DFT results

formula  symmetry  system  method  result
CrPd3Au4  No. 71  -  DFT-r2SCAN  D(E_F) 0.42 per eV per atom
molybdenite (molybdenum disulphide)  No. 194  defect pair of Ti incorporated on the Mo sublattice and H in an interstitial position  DFT-HSE06  association energy for neutral defects (energy released on pairing) 1.48 eV
Ga4AlSb5  R3m  Mg on Ga's site, site 3a at 0 0 0.2, in the growth that favours it most  r2SCAN+rVV10 with HSE06 band edges  defect formation energy with E_F halfway between the VBM and CBM 0.32 eV
MgPdZn  No. 63  -  DFT-r2SCAN  optical dielectric constant (real part, 633 nm) -15; imaginary part of the dielectric function at 633 nm 11
RuOF2  No. 29  -  r2SCAN+rVV10  net magnetization 0.00 μB/atom
V2Si4O11  No. 2  for T = 300 K  r2SCAN+U  lattice component of thermal conductivity (κ_l) 3.1 W/m-K; κ_L (isotopically pure) 3.1 W/m-K; κ_L at 100 nm grain size 2.4 W/m-K; lattice thermal diffusivity 1.4 mm²/s; heat capacity at constant volume (C_v) 2.28 MJ/(m³ K); specific-heat-weighted anharmonic phonon linewidth in percent of frequency 2.5
In14Sn5S26  No. 8  -  DFT-r2SCAN  sulfur 3p occupation number per atom 4.6; VBM-referenced center of mass of the occupied S 3p partial DOS -2.83 eV
Pb2SbBr  No. 166  -  r2SCAN+rVV10  shortest Pb–Sb bond length 3.11 Å; shortest Pb–Br bond length 3.31 Å
hexagonal Si3N4(0001) on a cubic Li2Se(111) substrate, coincidence cell 2  -  -  r2SCAN+rVV10  work of separation W_sep 1.92 J m-2; minimum distance across the interface d_min 2.02 Å; interface dipole Δ 1.77 eV
Sr3CuFe2O9  No. 164  -  r2SCAN+U  volume 11.4 Å³/atom
Ca2CrReO6  No. 14  -  r2SCAN+U  V_zz(Ca) -1.98 ×10²¹ V/m²; η_Q(Ca) 0.79; unsigned quadrupole coupling constant (QCC) of Ca 1.95 MHz; highest Ca NQR frequency 0.390 MHz; V_zz(Cr) -1.45 ×10²¹ V/m²; η_Q(Cr) 0.99
cubic PbSe(100) on a cubic ZnSe(110) substrate  -  -  r2SCAN+rVV10  work of separation W_sep 0.307 J m-2; minimum distance across the interface d_min 2.50 Å; interface dipole Δ -0.587 eV